At the r²SCAN level, SmRu2P2 (space group I4/mmm) shows a shear modulus of 101 GPa, a Young's modulus of 249 GPa, a Poisson ratio of 0.23, a density of 8.61 g/cm³, a hydrostatic bulk modulus of 142 GPa and a universal anisotropy index of 0.62. At the r²SCAN level, CeScGe (space group #139) shows a field gradient Vzz (Sc) of 1.41 ×10²¹ V/m², a field gradient's asymmetry (Sc) of 0.70, a quadrupole coupling size (Sc) of 7.50 MHz, a highest NQR line (Sc) of 1.52 MHz, a field gradient Vzz (Ge) of -0.93 ×10²¹ V/m² and a field gradient's asymmetry (Ge) of 0.00. At the r²SCAN level, Mg on Cu's site next to interstitial H in Cu2O (space group Pn-3m) (remark: the host may rearrange around Mg_Cu–H_i(0); the host may rearrange around H_i(-1)) shows a binding energy (positive if they attract) (Mg_Cu(+1) + H_i(-1) → Mg_Cu–H_i(0)) of 1.90 eV. According to HSE06, the complex formed by a Sn atom occupying a Hf lattice site and a Sc atom occupying a Hf lattice site in m-HfO₂ has a transition level above valence band (+2/0) of 0.19 eV, a transition level below conduction band (+2/0) of 5.50 eV, a transition level above valence band (0/-1) of 0.55 eV, a transition level below conduction band (0/-1) of 5.14 eV, a transition level above valence band (-1/-3) of 4.68 eV and a transition level below conduction band (-1/-3) of 1.00 eV.